Computed values

At the r²SCAN+U, with HSE06's ε∞ level, CrNbO4 (P2/c) shows a highest vibration at Γ, with the longitudinal shift of 846 cm⁻¹ and a static birefringence of 1.56.